TlYO2 (space group R-3m); DFT-r2SCAN; unit cell volume (hexagonal axes) 202.7 Å³; number of formula units Z 3
Tl2CaO2 (space group R-3m, no. 166); PET-OMAD-S+D3(BJ) (machine-learned potential); volume of the unit cell (hexagonal axes, Z = 3) 265.7 Å³; volume per atom 17.71 Å³
Cu2FeVO4 (space group C2/m); r2SCAN+U; cell volume V (Z = 2) 181.4 Å³; volume per atom 11.34 Å³
CoFe14V (space group Cmmm, no. 65); DFT-r2SCAN; cell volume (32 atoms) 374.1 Å³
Lu4CO3 (space group Pm-3m, no. 221); DFT-r2SCAN; volume of the unit cell 105.6 Å³; number of formula units Z 1
MgZnO2 (space group Pmn21); SevenNet-l3i5 (machine-learned potential); conventional cell volume 103.1 Å³; number of formula units Z 2
WHf3O8 (space group P-4m2, no. 115); MACE-MPA-0 (machine-learned potential); unit cell volume (12 atoms) 132.8 Å³; volume per atom 11.07 Å³
OsSr2H6 (space group Fm-3m, no. 225); DFT-PBEsol; cell volume 429.5 Å³; number of formula units Z 4
rutile magnesium difluoride (space group P4_2/mnm, no. 136); MACE-MPA-0 (machine-learned potential); cell volume V 68.53 Å³; number of atoms in the cell 6
lanthanum vanadium trioxide (space group Pm-3m, no. 221); DFT-PBEsol; volume of the conventional unit cell 56.58 Å³; number of atoms in the cell 5
Be12Ru (space group I4/mmm, no. 139); DFT-PBE; unit cell volume 214.0 Å³; number of atoms in the cell 26
delafossite copper aluminum dioxide (space group R-3m, no. 166); DFT-PBEsol; unit cell volume (hexagonal axes, Z = 3) 119.1 Å³